Compound; Space group; Method; Unit cell volume (Z = 4) [Å³]
CrTl3Cl5; I4/mcm; r²SCAN+U+rVV10; 994.7